With DFT-r2SCAN, we obtain for tetragonal Ba₃Hf₂O₇ (I4/mmm) a percentage of the positive CTE contribution offset by negative-Grüneisen modes at 300 K (r2SCAN) of 1 %, a fully quasi-harmonic mean linear thermal expansivity at T = 300 K computed with r2SCAN of 8.5 ×10⁻⁶ K⁻¹, a highest linear thermal expansivity over all directions at 300 K from r2SCAN of 10.6 ×10⁻⁶ K⁻¹, a min. directional CLTE (r2SCAN, 300 K) of 6.7 ×10⁻⁶ K⁻¹, a coefficient of linear thermal expansion α along the lowest-expansion axis (300 K, r²SCAN) of 6.7 ×10⁻⁶ K⁻¹ and a spread in linear thermal expansivity among the three axes at 300 K calculated with r2SCAN of 3.89 ×10⁻⁶ K⁻¹.

With DFT-r2SCAN, we obtain for tetragonal Ta₅Mo (P4/mmm) a percentage of the positive CTE contribution offset by negative-Grüneisen modes at 300 K (r2SCAN) of 0.00 %, a fully quasi-harmonic mean linear thermal expansivity at T = 300 K computed with r2SCAN of 6.6 ×10⁻⁶ K⁻¹ and a product of the modulus of elasticity E and the squared mean coefficient of linear thermal expansion at 300 K from r²SCAN of 6.94 J/(m³ K²).

Calculations on orthorhombic BaLaGa₃O₇ (Cmm2) with DFT-r2SCAN yield a percentage of the positive CTE contribution offset by negative-Grüneisen modes at 300 K (r2SCAN) of 1 %, a fully quasi-harmonic mean linear thermal expansivity at T = 300 K computed with r2SCAN of 7.6 ×10⁻⁶ K⁻¹ and a mean linear CTE (300–1000 K) mismatch with 5 × 10⁻⁶/K (r2SCAN) of 3.44 ×10⁻⁶ K⁻¹.